First-principles data

When B2 YAg is calculated with r2SCAN, the plasma energy is 5.1 eV, the root mean square Fermi speed is 0.65 ×10⁶ m/s, the states of both spins at Fermi level is 0.56 per eV per atom, the electron phonon coupling lambda is 0.35, the transport electron phonon coupling is 0.41 and the phonon energy below which half of the transport coupling lies is 7.6 meV.